Ta3Mo5 (space group Cmmm); PET-MAD-S 1.6 (machine-learned potential); cell volume V (Z = 2): 263.7 Å³
Ti3VCo2B4 (space group Cmmm); r2SCAN; unit cell volume: 408.0 Å³; number of formula units Z: 4